[r2SCAN+U+rVV10] Ca2Mo3O8 (P-1): total spin moment = 2.00 μB per formula unit
[PBE+U] CrCsKO3 (Cmce): net moment per formula unit = 0.00 μB
[HSE06 hybrid DFT] CsDyZnO3 (Cmcm) (remark: 4f moments left out): total magnetization = 0.00 μB per formula unit
[r2SCANh] C16Hf7N32Sn (C2): total magnetization = 0.00 μB per formula unit